{"formula": "KC3H3O4N2·H2O", "sg": "Pnnm", "xc": "r2SCAN meta-GGA", "modulus of elasticity in shear [GPa]": 10, "elastic modulus [GPa]": 27}
{"formula": "RuBaPF", "sg": "P4/nmm", "xc": "r2SCAN meta-GGA", "modulus of elasticity in shear [GPa]": 45.3, "elastic modulus [GPa]": 116, "Poisson coefficient": 0.28, "crystallographic density D_x [g/cm3]": 6.13, "bulk modulus [GPa]": 87.1, "universal anisotropy index (5G_V/G_R + K_V/K_R − 6)": 0.44}
{"formula": "Mg4Cu2Ga3", "sg": "C2/m", "xc": "r2SCAN meta-GGA", "modulus of elasticity in shear [GPa]": 29.8, "elastic modulus [GPa]": 77.4, "Poisson coefficient": 0.30, "crystallographic density D_x [g/cm3]": 4.60, "bulk modulus [GPa]": 61.3, "universal anisotropy index (5G_V/G_R + K_V/K_R − 6)": 1.4}
{"formula": "Ba2NbO9P2F", "sg": "P2_1", "xc": "r2SCAN meta-GGA", "modulus of elasticity in shear [GPa]": 27.7, "elastic modulus [GPa]": 69.5, "Poisson coefficient": 0.25, "crystallographic density D_x [g/cm3]": 4.27, "bulk modulus [GPa]": 46.2, "universal anisotropy index (5G_V/G_R + K_V/K_R − 6)": 0.91}